Sc4Ga3Ge [Imm2]
functional: r²SCAN
mass density: 4.88 g cm⁻³
energy relative to competing phases: 7 meV atom⁻¹
crystal binding energy relative to isolated atoms: 4.31 eV per atom
DOS at E_F: 0.79 per eV per atom

rock-salt KBr [Fm-3m]
functional: r2SCAN+rVV10 and r2SCAN
Fröhlich α (electrons): 2.88
electron polaron binding energy: 63 meV
polaronic electron mass: 0.68 m₀
valence-band Fröhlich constant: 6.77
average LO phonon energy: 21 meV

LaNi3Ga [Imma]
functional: r²SCAN
imaginary part of the dielectric constant due to interband transitions at 3 eV: 11
imaginary part of the dielectric constant due to interband transitions at 5 eV: 6.9

Si2GeSn [Cm], [010] axis strained uniaxially by -1.5%
functional: PBEsol
strain energy: 1.808 meV atom⁻¹
σ (uniaxial, tension positive): -1.594 GPa